| Formula | Symmetry | Method | V/N [Å³ per atom] |
|---|---|---|---|
| ScInAu2O6 | P2/m, No. 10 | SevenNet-0 (machine-learned potential) | 13.6 |
| C14 YbRu2 | - | r2SCAN meta-GGA | 17.2 |